SiSe2 [P21/c], N on Se's site, site 4e at 0.49 0.19 0.73 | r2SCAN+rVV10 with HSE06 band edges (remark: further charges may be stable) | transition level above valence band (0/-1): 0.90 eV | transition level below conduction band (0/-1): 2.34 eV
orthorhombic Cu2HgSiSe2S2 [Fmm2, #42], substitutional Li on the Hg site | DFT-HSE06 | transition level above valence band (0/-1): 0.04 eV | transition level below conduction band (0/-1): 1.28 eV
wurtzite-derived beryllium silicon nitride, native N interstitial | DD-RSH-CAM | transition level above valence band (+3/+2): 0.57 eV | transition level below conduction band (+3/+2): 6.94 eV | transition level above valence band (+2/+1): 0.98 eV | transition level below conduction band (+2/+1): 6.52 eV | transition level above valence band (+1/0): 2.96 eV | transition level below conduction band (+1/0): 4.54 eV
In2(CN2)3 [R-3c], interstitial H | r2SCAN with HSE06 band edges | transition level above valence band (+1/-1): 2.43 eV | transition level below conduction band (+1/-1): 0.94 eV
double perovskite Sr2YSbO6, Sr-on-Y antisite defect | DFT-HSE06 | transition level above valence band (+1/0): 0.71 eV | transition level below conduction band (+1/0): 5.07 eV | transition level above valence band (0/-1): 0.71 eV | transition level below conduction band (0/-1): 5.06 eV
rhombohedral Li2TaNbO6 [R3, #146], O-site vacancy, site 9b at 0.05 0.34 0.78 | r2SCAN with HSE06 band edges (remark: further charges may be stable) | transition level above valence band (+2/+1): 4.17 eV | transition level below conduction band (+2/+1): 0.93 eV | transition level above valence band (+1/0): 4.39 eV | transition level below conduction band (+1/0): 0.71 eV
tetragonal Ba3TiS5 [I4/mcm, #140], S-site vacancy, site 4c at 0 0 0 | r2SCAN+rVV10 with HSE06 band edges (remark: further charges may be stable) | transition level above valence band (+2/+1): 1.92 eV | transition level below conduction band (+2/+1): 0.29 eV | transition level above valence band (+1/0): 2.17 eV | transition level below conduction band (+1/0): 0.04 eV
monoclinic Bi2WO4(TeO3)2 [C2/c, #15], native O interstitial | DFT-HSE06 (remark: further charges may be stable) | transition level above valence band (0/-2): 1.92 eV | transition level below conduction band (0/-2): 1.99 eV
amorphous Ga2O3, substitutional Ti on the Ga site, mean over sites | DFT-r2SCAN (remark: the same calculation in HSE06 failed its lab check; a learned potential made the glass; only 1 of 6 sites gave a value) | transition level above valence band (0/-1): 3.66 eV
HP2-silicon disulfide, substitutional F on the S site, site 4e at 0.41 0.14 0.58 | DD-RSH-CAM | transition level above valence band (+1/0): 2.33 eV | transition level below conduction band (+1/0): 2.36 eV | transition level above valence band (0/-1): 3.39 eV | transition level below conduction band (0/-1): 1.30 eV
triclinic ZnIn2Se2S2 [P1, #1], Zn-site vacancy | r2SCAN+rVV10 with HSE06 band edges (remark: further charges may be stable) | transition level above valence band (+2/0): 0.14 eV | transition level below conduction band (+2/0): 2.04 eV | transition level above valence band (-1/-2): 1.30 eV | transition level below conduction band (-1/-2): 0.88 eV
α-SnO [P4/nmm], In on Sn's site next to a vacancy of O | DFT-r2SCAN | transition level above valence band (+1/-1): 0.30 eV
La3YO6 [Ia-3], interstitial O | DFT-HSE06 (remark: further charges may be stable) | transition level above valence band (0/-2): 1.58 eV | transition level below conduction band (0/-2): 2.96 eV
orthorhombic GaVO4 (gallium vanadate) [Cmcm, #63], H at an interstitial site | DFT-HSE06 | transition level above valence band (+1/0): 2.91 eV | transition level below conduction band (+1/0): 1.85 eV
orthorhombic MgPdPt2O6 [Cmmm, #65], Pd-site vacancy | r2SCAN with HSE06 band edges | transition level above valence band (0/-1): 0.31 eV | transition level below conduction band (0/-1): 1.86 eV | transition level above valence band (-1/-2): 0.74 eV | transition level below conduction band (-1/-2): 1.43 eV
cubic ZnRh2Se4 [Fd-3m, #227], Se-site vacancy | r2SCAN with HSE06 band edges | transition level above valence band (+2/+1): 0.24 eV | transition level below conduction band (+2/+1): 1.09 eV | transition level above valence band (+1/0): 0.54 eV | transition level below conduction band (+1/0): 0.79 eV | transition level above valence band (0/-1): 1.07 eV | transition level below conduction band (0/-1): 0.26 eV